Calculated properties

compound & space group & functional & result \\
\hline
KRhGeO4 & Imma & r²SCAN shifted to the HSE06 gap & a-axis refractive index at 589 nm 2.07; refractive index n along [010] at λ = 589 nm 2.46; refractive index along the c axis at 589 nm 2.15 \\
C8H8HgN4S2 & Fdd2 & r²SCAN+rVV10 shifted to the HSE06 gap & a-axis refractive index at 589 nm 1.86; refractive index n along [010] at λ = 589 nm 1.99; refractive index along the c axis at 589 nm 1.89 \\
Pu$_2$UTl$_2$Se$_6$ & #12 & r²SCAN+rVV10 shifted to the HSE06 gap & RI (λ = 589 nm, ⊥ ab plane) 2.60; a-axis refractive index at 589 nm 3.56; refractive index n along [010] at λ = 589 nm 3.64 \\
Sr6Bi2Al12O27 & R3 & r²SCAN shifted to the HSE06 gap+SOC & ordinary-ray index of refraction at a wavelength of 589 nm 1.78; refractive index along the c axis at 589 nm 1.79 \\
BiAgCaSe$_3$ & #11 & r²SCAN shifted to the HSE06 gap+SOC & refractive index n at 27° from [100] (λ = 589 nm) 3.90; refractive index n along [010] at λ = 589 nm 3.99; refractive index at 589 nm at 15° to the c axis 4.38 \\
FrHF$_2$ & #140 & r²SCAN shifted to the HSE06 gap & ordinary-ray index of refraction at a wavelength of 589 nm 1.50; refractive index along the c axis at 589 nm 1.49 \\
BiAc$_2$Tl$_3$S$_6$ & #12 & r²SCAN+rVV10 shifted to the HSE06 gap & refractive index at 589 nm at 52° to the c axis 3.08; refractive index n along [010] at λ = 589 nm 3.08; refractive index n at 33° from [100] (λ = 589 nm) 3.13 \\
CoCdIO$_6$ & #149 & r²SCAN shifted to the HSE06 gap & ordinary-ray index of refraction at a wavelength of 589 nm 2.21; refractive index along the c axis at 589 nm 2.01 \\